Simulation summary

1. PbSi3C2Ge2 in Cmm2: PBE unit cell volume 277.7 Å³, number of atoms in the cell 16, volume per atom 17.36 Å³